DFT results

With DFT-r2SCAN, we obtain for copper cobalt sulfide (CuCo$_{2}$S$_{4}$) [Fd$\bar{3}$m] a total magnetization of 0.00 μB per formula unit.
Calculations on RuCo$_{5}$ [Cmmm] with OFR2 (remark: another spin order may be lower) yield a magnetic moment of 9.67 μB per formula unit.
With r²SCAN+U, we obtain for Cu$_{2}$ZnNiO$_{5}$ [P$\bar{1}$] a net moment of 0.00 μB/formula unit.
Calculations on HfNi$_{2}$CdSb$_{2}$ [R3m] with DFT-PBEsol yield a magnetic moment of 0.00 μB per formula unit.